Simulation summary

| Formula | Symmetry | Theory | Result |
|---|---|---|---|
| KLi2BaNb2As4 | P-4m2 | r²SCAN | conventional cell volume (Z = 1) 243.5 Å³; volume per atom 24.35 Å³ |
| K2UTiO6 | Fm-3m | r²SCAN | unit-cell volume (Z = 4) 537.6 Å³; volume per atom 13.44 Å³ |
| TaPO5 | P4/nmm | MACE-MPA-0 (machine-learned potential) | volume of the conventional unit cell 171.5 Å³; number of formula units Z 2; volume per atom 12.25 Å³ |
| Ta4Nb3Rh | P4/mmm | r²SCAN | conventional cell volume 139.5 Å³; number of formula units Z 1 |
| MgScCu2 | P6_3/mmc | GGA-PBEsol | unit cell volume (8 atoms) 130.3 Å³ |
| LaNi4Ge2 | I4/mcm | GGA-PBEsol | conventional cell volume 402.6 Å³; number of atoms in the cell 28; volume per atom 14.38 Å³ |
| MgMo2O4 | I-4m2 | r²SCAN | cell volume V 298.8 Å³; number of formula units Z 4 |
| Ni2GaAl | P63/mmc | rSCAN | cell volume V (8 atoms) 101.3 Å³ |
| Mg3Ho7Fe2 | Cm | GGA-PBE | cell volume V (48 atoms) 1207 Å³ |
| Mg4BrClI6 | Cm | PET-OMAD-S+D3(BJ) (machine-learned potential) | unit cell volume 701.7 Å³; number of formula units Z 2 |
| CdI2-type ZrSe2 | - | rev-vdW-DF2 | unit cell volume (Z = 1) 75.73 Å³ |
| CoPdGe | P3m1 | GGA-PBE | cell volume 42.15 Å³; number of formula units Z 1; volume per atom 14.05 Å³ |
| As2S | P-1 | r2SCAN+rVV10 | volume of the conventional unit cell 147.2 Å³; number of formula units Z 2 |
| MgCd3S2Te2 | Fmm2 | GGA-PBEsol | cell volume 918.2 Å³; number of formula units Z 4; volume per atom 28.69 Å³ |
| Cu2GaSe2I | I-4m2 | r2SCAN+rVV10 | unit cell volume 277.7 Å³; number of formula units Z 2 |
| ordered Hg0.125Zn0.875Te | P3m1 | Stillinger-Weber (force field) | unit-cell volume 464.0 Å³; number of atoms in the cell 16; volume per atom 29.00 Å³ |
| YZrSn4 | F-43m | HSE | volume of the unit cell (Z = 4) 619.2 Å³ |
| In3Ga4SbAs6 | Cm | HISS | unit cell volume (Z = 2) 712.7 Å³ |
| LaCo2AsN | Cmcm | r²SCAN | conventional cell volume (20 atoms) 292.4 Å³ |
| NbCrC | P3m1 | r²SCAN | unit cell volume 35.71 Å³; number of formula units Z 1; volume per atom 11.90 Å³ |
| Ti2CuAl3 | P-6m2 | GGA-PBEsol | conventional cell volume (6 atoms) 90.41 Å³ |
| CsHg2TlTe4 | I222 | LAK | volume of the unit cell (Z = 2) 714.9 Å³ |
| ordered CoGa0.8Al0.2 | P4/mmm | r²SCAN | conventional cell volume (10 atoms) 115.9 Å³; volume per atom 11.59 Å³ |
| vacancy-ordered double perovskite Rb2SeBr6 | Fm-3m | PET-MAD-S 1.6 (machine-learned potential) | unit cell volume (Z = 4) 1205 Å³ |